DFT results

Y2Mn2Si2C (space group C2/m), (001) surface, ending in Si over Y; r2SCAN; work function 3.62 eV
ordered Pb2CdS1.5Se1.5 (space group C2/m), +2.25% uniaxial strain along [010], other dimensions held; HSE06; theoretical band gap 0.98 eV
In4AlN2As3 (space group R3m), on the lattice of Ga4AlN2As3; HSE06; density of states within about 0.2 eV of the Fermi level 0.074 states/eV per atom
tetragonal strontium dicarbide; PBE0; formation energy -0.03 eV/atom; vs measured: formation enthalpy = -84.5 kJ/mol (tetragonal, 298 K)
Ca3Hf2Ge (space group P21/m); r2SCAN (remark: the magnetic order is undecided); size of the spin polarisation at Fermi level 13 %
MgPtO3 (space group Cmcm); r2SCAN; mean Bader basin volume (Mg) 4.9 Å³; mean Bader basin volume (Pt) 12.5 Å³; mean Bader basin volume (O) 11.1 Å³
MgZn2Rh3O8 (space group R-3m); r2SCAN; states at the Fermi level per eV per atom of its element (Zn 3d) 0.009; states at the Fermi level per eV per atom of its element (Rh 4d) 0.37; states at the Fermi level per eV per atom of its element (O 2p) 0.075
Y3ScO6 (space group R-3), scandium interstitial (Sc_i); r2SCAN with HSE06 band edges; zero phonon line (hole capture at charge +2) 3.79 eV; relaxation energy (hole capture at charge +2) 0.98 eV; mean phonon energy (hole capture at charge +2) 66 meV; lower bound on the Huang Rhys factor (hole capture at charge +2) 14.9; classical barrier to nonradiative capture (hole capture at charge +2) 2.02 eV; emission peak if radiative (hole capture at charge +2) 2.81 eV
Nb6VW (space group Amm2); r2SCAN; density 9.51 g/cm³
Ir2Al9 (space group P21/c); r2SCAN; electrons per atom (filled shells, Ir 5d) 8.2; band centre from the Fermi level (filled shells, Ir 5d) -3.91 eV; electrons per atom (filled shells, Al 3p) 2.1; band centre from the Fermi level (filled shells, Al 3p) -4.16 eV
Ge2ClF4 (space group P1); r2SCAN+SOC; valence spin splitting 3 meV; conduction spin splitting 7 meV; conduction spin splitting coefficient α 0.11 eV Å
K3In2Bi2 (space group Immm); r2SCAN+rVV10; states at the Fermi level 0.23 per eV per atom
Sr4CoFeN4 (space group P21/m); r2SCAN; volume 18.5 Å³/atom
RaAgBr3 (space group C2/m); r2SCAN+rVV10 shifted to the HSE06 gap; refractive index at long wavelengths 1.88; electronic permittivity 3.53; refractive index at 589 nm 1.92; birefringence at long wavelengths 0.041; birefringence at 589 nm 0.047; Abbe number 28
scandium monotelluride (ScTe) (space group P63/mmc); r2SCAN; spin polarisation of the current, negative for the minority spin 0.00 %; lowest plasma frequency of any direction 1.74 eV; highest plasma frequency of any direction 2.53 eV; resistivity times mean free path 30.5 10⁻¹⁶ Ω m²; resistivity times mean free path, along the best axis 26.6 10⁻¹⁶ Ω m²; resistivity times mean free path, along the worst axis 42.9 10⁻¹⁶ Ω m²
P4/nmm SrHBr(001) on P-42m AgIn5Se8(001); r2SCAN+rVV10 with HSE06 band edges; valence offset (film less substrate) -0.965 eV; conduction offset (film less substrate) 2.63 eV
C18H12Br2O2 (space group P21); r2SCAN+rVV10; electrons per atom (filled shells, C 2p) 2.7; band centre from the valence band top (filled shells, C 2p) -5.49 eV; electrons per atom (filled shells, H 1s) 0.7; band centre from the valence band top (filled shells, H 1s) -5.97 eV; electrons per atom (filled shells, O 2p) 4.2; band centre from the valence band top (filled shells, O 2p) -4.71 eV
MoS2 (space group P-6m2); HSE06+D3(BJ); theoretical smallest direct gap 2.171 eV; median energy of the optical transitions 4.715 eV
Fe7Ni5 (space group P4/mmm), double counting: fixed, bands: pbesol, kelvin: 600; PBEsol+DMFT at 600 K with a fixed double counting; magnetic ions' share of the states at the poorer edge of the gap by DMFT, taken as 0 if there is no gap or a wide band sets it 0.00 %; mean lasting moment of the Fe atoms by DMFT 2.05 μB
Ca3SnTe4 (space group P4/mmm); r2SCAN+rVV10 shifted to the HSE06 gap; refractive index at long wavelengths 3.43; electronic permittivity 11.8; birefringence at long wavelengths 0.843; birefringence at 589 nm 1.319; onset of direct absorption at 1 per μm 1.00 eV
cadmium aluminate (CdAl2O4) (space group P21/m), -1% biaxial strain in the (001) plane; r2SCAN (remark: doubtful); hole mass (harmonic mean over directions) 0.971 m_e
DyAuGe (space group P63mc), holes; r2SCAN+SOC (remark: The undoped crystal's own electrons and holes change the coefficient by 10 μV/K or more up to 10²⁰ per cm³ at 300 K, up to 10²⁰ at 600 K and up to 10²⁰ at 900 K, and the second set's often at heavier doping and lower temperature too. Those values, of which some even have their sign reversed, hang on the overlap, and on giving electrons and holes the same relaxation time. r2SCAN can close a real gap. In the DFT code and without spin-orbit coupling, HSE06 gives these bands no gap); Seebeck coefficient at 300 K (doping 1e+18 per cm³) -33 μV/K; Seebeck coefficient at 300 K (doping 1e+19 per cm³) -31 μV/K; Seebeck coefficient at 300 K (doping 1e+20 per cm³) -13 μV/K; Seebeck coefficient at 300 K (doping 1e+21 per cm³) 16 μV/K
Hf6Sn2O(001) surface (space group P4/mnc); r2SCAN; surface energy 1.53 J/m2
ordered RbMg0.5Zn0.5F3 (space group Fm-3m); r2SCAN shifted to the HSE06 gap; onset of direct absorption at 10 per μm 9.27 eV; direct absorption at 589 nm 0.00 per μm; efficiency of an ideal solar cell 0.5 μm thick by direct absorption 0.0 %